rock-salt silver chloride (#225) was studied in r2SCAN, where its cell volume V equals 170.6 Å³ and its number of atoms in the cell equals 8.

Within PET-OMat-S (machine-learned potential), tetragonal AlFeRuTi (#119) is found to have a cell volume V (8 atoms) of 106.6 Å³.